Simulation summary

YPd₂AgGa₂ [P3̄m1] by r2SCAN => resistivity times mean free path along worst axis 14.3 ×10⁻¹⁶ Ω m²